Calculated properties

InTlBr₃ [R3, rhombohedral] was studied in DFT-LDA (remark: doubtful: it includes the strain energy of another functional's geometry), where its formation energy equals -1.0 eV per atom.
Within RPBE, Fe₂YbO₄ [R3̄m, rhombohedral] is found to have a formation energy of -1.7 eV per atom.
Within vdW-DF-cx, Sn₂CuNi₈Co [P3m1, trigonal] (remark: doubtful: it includes the strain energy of another functional's geometry) is found to have a formation energy of 0.0 eV per atom.
Within r2SCAN+D3(BJ), ZrHfSeO₅ [Pm, monoclinic] is found to have a formation energy of -2.6 eV per atom.
Within r²SCAN, MoO [R3̄m, rhombohedral] is found to have a formation energy of -1.2 eV per atom.
libethenite-type Co₂PO₅H was studied in r2SCAN+U, where its formation energy equals -1.8 eV per atom.
Mo₂WS₂Se₄ [Cm, monoclinic] was studied in r²SCAN (remark: doubtful: it includes the strain energy of another functional's geometry), where its formation energy equals -0.8 eV per atom.
IrPdGe [P6₃mc, hexagonal] was studied in r²SCAN, where its formation energy equals -0.3 eV per atom.